Computed values

compound	symmetry	case	method	remark	result	measured
NbCoSi	Pnma	-	r2SCAN + SOC	The undoped crystal's own electrons and holes change the coefficient by 10 μV/K or more up to 10²¹ per cm³ at 300 K, up to 10²¹ at 600 K and up to 10²¹ at 900 K, and the second set's often at heavier doping and lower temperature too. Those values, of which some even have their sign reversed, hang on the overlap, and on giving electrons and holes the same relaxation time	σ$_{a}$/τ (undoped, 300 K) 33 ×10¹⁸ per Ω m s; σ$_{a}$/τ (undoped, 600 K) 34 ×10¹⁸ per Ω m s; σ$_{a}$/τ (undoped, 900 K) 37 ×10¹⁸ per Ω m s; σ$_{b}$/τ (undoped, 300 K) 69 ×10¹⁸ per Ω m s; σ$_{b}$/τ (undoped, 600 K) 70 ×10¹⁸ per Ω m s; σ$_{b}$/τ (undoped, 900 K) 75 ×10¹⁸ per Ω m s	-
Cs$_{2}$AgCuBr$_{5}$Cl	#107	-	r2SCAN meta-GGA	-	mixing enthalpy with respect to I4/mmm Cs$_{2}$AgCuBr$_{6}$ and I4/mmm Cs$_{2}$AgCuCl$_{6}$ 2.582 meV/atom	-
C$_{13}$H$_{16}$N$_{2}$O$_{3}$Pd	#2	-	r2SCAN+rVV10 shifted to the HSE06 gap	-	index of refraction at 589 nm along a principal axis tilted 40° from a 1.63; principal refractive index at 589 nm (axis inclined 21° to c) 1.86; n (λ = 589 nm, E at 29° to b) 2.01	-
ScInSe$_{2}$	#160	bromine substituting for selenium ($\mathrm{Br_{Se}}$) (site 2 of 2), 1-in-14 replacement	GGA-PBEsol	-	D(E) averaged from about 0.4 eV below to about 0.4 eV above E$_{F}$ 0.308 states/eV per atom	-
CsZnRuF$_{6}$	#74	-	r2SCAN meta-GGA	-	number of electrons in occupied 5p states per Cs atom 6.0; cesium 5p band centre (filled states only, valence band top at zero) -8.16 eV; number of electrons in occupied 3d states per Zn atom 9.9; zinc 3d band centre (filled states only, valence band top at zero) -5.36 eV; number of electrons in occupied 4d states per Ru atom 6.0; ruthenium 4d band centre (filled states only, valence band top at zero) -2.37 eV	-
LaPtBiO$_{6}$	#149	-	OFR2	-	effective mass of electrons 0.94 m₀	-
C4H7K3O12P2	P-1	-	r2SCAN+rVV10	-	elastic stiffness constant C$_{45}$ -2.8 GPa; elastic stiffness constant C$_{46}$ -1.6 GPa; elastic stiffness constant C$_{56}$ -0.7 GPa	-
BiAlCrO$_{6}$	#102	-	r2SCAN meta-GGA	-	effective mass of holes in the a–b plane 6.7 m₀	-
Rh$_{8}$In	#139	-	r2SCAN meta-GGA	-	bandwidth of hyperbolic dispersion 0.00 eV; interband ε$_{2}$ averaged over 800–2500 nm 95	-
CeBr3	P63/m	-	r2SCAN+U	-	saturation magnetisation μ_0M_s 0.093 T	-
MnFe$_{3}$Pd$_{12}$	#123	-	r2SCAN meta-GGA	-	number of electrons in occupied 3d states per Mn atom 5.4; occupied Mn 3d band center relative to the Fermi level -2.87 eV; number of electrons in occupied 3d states per Fe atom 6.3; occupied Fe 3d band center relative to the Fermi level -4.06 eV; number of electrons in occupied 4d states per Pd atom 9.3; occupied Pd 4d band center relative to the Fermi level -2.90 eV	-
CaSiO$_{2}$S	#99	-	MACE-MPA-0 (machine-learned potential)	-	wavenumber of the lowest-lying optical phonon at the Brillouin zone centre (negative if imaginary) 185.8 cm-1	-
Pnma NiSi(001) on Fm-3m NaCl(100)	-	-	r2SCAN+rVV10	-	closest atomic contact across the interface 2.55 Å; interface dipole 1.37 eV	-
β-Ga$_{2}$O$_{3}$	#12	fluorine substituting for oxygen adjacent to hydrogen at an interstitial site ($\mathrm{F_{O}}$–$\mathrm{H_{i}}$)	HSE06 hybrid DFT	-	E$_{bind}$ (Fermi level at the host's own trapped hole's level, positive if bound) -0.34 eV; E$_{bind}$ (Fermi energy at mid-gap, positive if bound) -0.34 eV; E$_{bind}$ (Fermi energy at the conduction band edge, positive if bound) 0.35 eV; E$_{bind}$ (neutral defects, positive if bound) 0.35 eV	-
TiNiAs	P-62m	-	r2SCAN meta-GGA	-	T$_{N}$ 332 K; magnetic ordering temperature in the mean-field approximation 407 K; Weiss constant θ 107 K; magnon bandwidth 328 meV; spin-wave velocity v$_{sw}$ (maximum) 77 km/s	-
Sr$_{3}$MoO$_{6}$	#12	p-type carriers	r2SCAN + SOC	-	Seebeck coefficient (1e+18 cm⁻³ doping, 300 K) 643 uV/K; Seebeck coefficient (1e+19 cm⁻³ doping, 300 K) 446 uV/K; Seebeck coefficient (1e+20 cm⁻³ doping, 300 K) 257 uV/K; Seebeck coefficient (1e+21 cm⁻³ doping, 300 K) 130 uV/K	-
SrBiBSe$_{4}$	#12	-	r2SCAN+rVV10	-	EFG V$_{zz}$ (Sr) -2.14 ×10²¹ V/m²; Sr quadrupolar asymmetry parameter η$_{Q}$ 0.68; magnitude of the Sr quadrupole coupling constant 15.8 MHz; Sr NQR frequency ν$_{NQR}$ (highest line) 2.52 MHz; EFG V$_{zz}$ (Bi) -39.2 ×10²¹ V/m²; Bi quadrupolar asymmetry parameter η$_{Q}$ 0.51	-
cubic Y$_{2}$O$_{3}$	-	fluorine substituting for oxygen adjacent to hydrogen at an interstitial site ($\mathrm{F_{O}}$–$\mathrm{H_{i}}$)	r2SCAN meta-GGA	-	E(+2/0) - E$_{VBM}$ 2.33 eV; E(0/-1) - E$_{VBM}$ 4.54 eV; E(-1/-2) - E$_{VBM}$ 4.80 eV	-
Bi$_{4}$Ge$_{3}$O$_{12}$	#139	+4.5% uniaxial strain parallel to [110]	HSE06+D3(BJ)	-	calculated band gap 2.27 eV	unstrained Bi4Ge3O12 (eulytite, I-43d): band gap = 4.1 eV (298 K, approximate value)
Ta$_{5}$FeRu$_{6}$	#71	-	r2SCAN meta-GGA	-	closest Ta–Ru contact distance 2.62 Å; closest Fe–Ru contact distance 2.79 Å	-
CaMg2Al2N4	Cm	at 600 K	r2SCAN meta-GGA	-	phonon thermal conductivity along the a axis 5.0 W/mK; κ$_{ph}$ ∥ b 8.4 W/mK; LTC along the c-axis 5.1 W/mK	-
HfNi6Zn	P-6m2	-	HSE06 hybrid DFT	doubtful: it includes the strain energy of another functional's geometry	formation energy -0.22 eV atom⁻¹	-
La$_{2}$Pt$_{4}$GaGe$_{3}$	#115	-	r2SCAN meta-GGA	-	resistivity × MFP, worst axis 58.2 ×10⁻¹⁶ Ω m²	-
Ni$_{4}$Cu$_{3}$Zn	#139	biaxial ε$_{∥}$ = -2.4%, (100) plane	MGGAC	doubtful: the average over energy may be far from the value at the Fermi level itself, and can even change the other way	D(E) averaged from about 0.2 eV below to about 0.2 eV above E$_{F}$ 0.990 states/eV per atom	-